At the vdW-DF-cx level, CsLiPtSe3 (space group C2/m) shows a net moment of 0.00 μB/atom.